We ran GGA-PBEsol on CdSiO3 [R32] and found that its unit-cell volume (hexagonal axes, 30 atoms) is 307.0 Å³.

When Pb$_{2}$NiSe$_{2}$Te [P3m1] is calculated with MACE-MPA-0 (machine-learned potential) (remark: doubtful: it relaxed to a cell whose proportions differ from the given one's by over 8%), the volume of the unit cell (6 atoms) is 153.0 Å³ and the volume per atom is 25.50 Å³.

When Zr$_{4}$Cu$_{3}$Au [Pmm2] is calculated with r²SCAN, the unit cell volume (8 atoms) is 145.4 Å³.

We ran GGA-PBE on Sc$_{2}$NiSi$_{2}$ [Immm] and found that its unit-cell volume (10 atoms) is 163.0 Å³.

When CaCu5-type LaNi$_{5}$ is calculated with GGA-PBEsol, the unit cell volume (Z = 1) is 83.06 Å³.

We ran GGA-PBEsol on WZ InP and found that its unit-cell volume is 101.2 Å³ and its number of atoms in the cell is 4.

When Sn$_{2}$Mg$_{3}$As$_{2}$O$_{2}$ [I4/mmm] is calculated with GGA-PBEsol, the conventional cell volume is 316.4 Å³ and the number of atoms in the cell is 18.

We ran PET-MAD-S 1.6 (machine-learned potential) on HgZn$_{2}$SeTe$_{2}$ [P3m1] and found that its volume of the conventional unit cell (Z = 1) is 172.2 Å³ and its volume per atom is 28.70 Å³.

When In$_{2}$TeS$_{4}$ [I4/m] is calculated with r2SCAN+rVV10, the cell volume V is 357.7 Å³ and the number of formula units Z is 2.

When Cu$_{3}$AsSeS$_{3}$ [Cm] is calculated with r²SCAN, the unit cell volume (Z = 2) is 302.1 Å³.

When Pb$_{2}$SSe [R3m] is calculated with LDA, the volume of the unit cell (hexagonal axes) is 394.1 Å³, the number of formula units Z is 3 and the volume per atom is 32.84 Å³.

When PaS$_{2}$Cl [Cmcm] is calculated with r2SCAN+rVV10, the conventional cell volume (16 atoms) is 366.6 Å³.